* Bi2PtMg8 [#12]: r2SCAN E above hull 100 meV/atom, atomization energy per atom 2.46 eV/atom, density of states at the Fermi energy 0.27 per eV per atom, Sommerfeld constant without mass enhancement 7.0 mJ/(mol K²), mass per unit volume 5.00 g/cm3, formation energy with SOC -0.264 eV/atom
* Al2Au3Sc [#194]: r2SCAN E above hull 60 meV/atom, atomization energy per atom 4.20 eV/atom, density of states at the Fermi energy 0.27 per eV per atom, Sommerfeld constant without mass enhancement 3.78 mJ/(mol K²), mass per unit volume 10.86 g/cm3, formation energy with SOC -0.648 eV/atom
* Cd2Sm [#191]: r2SCAN density of states at the Fermi energy 0.71 per eV per atom, Sommerfeld constant without mass enhancement 5.01 mJ/(mol K²), mass per unit volume 8.28 g/cm3, μ_net without 4f moments 0.24 μB per formula unit
* IrLa4SeS2 [#10]: r2SCAN+rVV10 E above hull 39 meV/atom, atomization energy per atom 6.13 eV/atom, density of states at the Fermi energy 0.62 per eV per atom, Sommerfeld constant without mass enhancement 11.76 mJ/(mol K²), mass per unit volume 6.93 g/cm3, formation energy with SOC -1.946 eV/atom